First-principles data

With AMSET without the carriers' screening of phonons (r²SCAN's bands fitted to HSE06's, with spin-orbit coupling), we obtain for hexagonal GaTe a share of polar phonons in the pure crystal's scattering of electrons at 600 K of 90 %, a ratio of the best axis's peak power factor with electrons at 600 K by AMSET to the worst axis's at that doping of 1.0, a peak power factor with electrons at 600 K by AMSET along the best axis of 29.3 μW/(cm K²), a conductivity with 10¹⁹ electrons per cm³ at 600 K by AMSET of 179 S/cm and a mobility with 10¹⁹ electrons per cm³ at 600 K by AMSET of 111 cm²/(V s).